{"compound": "TlLaP2Se6", "space_group": "P21/c, No. 14", "method": "r²SCAN", "volume of the unit cell [Å³]": 1112, "number of formula units Z": 4, "volume per atom [Å³]": 27.81}
{"compound": "TiWSe2Te2", "space_group": "P-6m2, No. 187", "method": "rVV10", "volume of the unit cell [Å³]": 147.0, "number of atoms in the cell": 6}
{"compound": "europium thulium copper sulfide (EuTmCuS3)", "space_group": "Cmcm, No. 63", "method": "r²SCAN", "volume of the unit cell [Å³]": 496.8, "number of atoms in the cell": 24}
{"compound": "GaGeSi2N5", "space_group": "Cm", "method": "r²SCAN", "volume of the unit cell (Z = 2) [Å³]": 182.2}
{"compound": "Ga2SeS2", "space_group": "Imm2, No. 44", "method": "PBEsol", "volume of the unit cell [Å³]": 222.2, "number of formula units Z": 2}
{"compound": "rhombohedral KNbO3", "method": "LDA", "volume of the unit cell (hexagonal axes) [Å³]": 186.6, "number of formula units Z": 3}
{"compound": "ZrSiS", "space_group": "P4/nmm", "method": "PBE", "volume of the unit cell [Å³]": 102.6, "number of formula units Z": 2}
{"compound": "lanthanum beryllium nitride (LaBeN2)", "space_group": "C2/m, No. 12", "method": "r²SCAN", "volume of the unit cell [Å³]": 209.8, "number of formula units Z": 4}
{"compound": "antiperovskite La3InN", "space_group": "Pm-3m, No. 221", "method": "PBE", "volume of the unit cell (Z = 1) [Å³]": 135.9}
{"compound": "Al4N2PAs", "space_group": "Pm, No. 6", "method": "PET-OMat-S (machine-learned potential)", "volume of the unit cell [Å³]": 125.6, "number of formula units Z": 1}
{"compound": "In5GaAl2N4Sb4", "space_group": "Pm", "method": "PBEsol", "volume of the unit cell [Å³]": 351.5, "number of atoms in the cell": 16}
{"compound": "TiWGe2Si2", "space_group": "F222, No. 22", "method": "r²SCAN", "volume of the unit cell (24 atoms) [Å³]": 350.2, "volume per atom [Å³]": 14.59}
{"compound": "protactinium antimonide (Pa3Sb4)", "space_group": "I-43d, No. 220", "method": "MACE-MPA-0 (machine-learned potential)", "volume of the unit cell [Å³]": 755.5, "number of atoms in the cell": 28, "volume per atom [Å³]": 26.98}
{"compound": "h-TiAl2", "method": "r2SCAN+rVV10", "volume of the unit cell (Z = 4) [Å³]": 187.7}
{"compound": "indium gallium aluminum oxide (InGaAl2O6)", "space_group": "Cm, No. 8", "method": "PBEsol", "volume of the unit cell [Å³]": 216.6, "number of formula units Z": 2}
{"compound": "lithium manganese cobalt oxide (LiMn4Co3O12)", "space_group": "Im-3, No. 204", "method": "PBE+U", "volume of the unit cell (Z = 2) [Å³]": 395.2, "volume per atom [Å³]": 9.880}